1. Zr2PdC (Cmcm): r2SCAN meta-GGA states at the Fermi level 0.55 per eV per atom
2. La2CoSi3 (Fmmm): r2SCAN meta-GGA states at the Fermi level 0.44 per eV per atom
3. MgPd4GaAl2 (R-3m): r2SCAN meta-GGA states at the Fermi level 0.30 per eV per atom
4. HfZn4 (Imma): r2SCAN meta-GGA states at the Fermi level 0.41 per eV per atom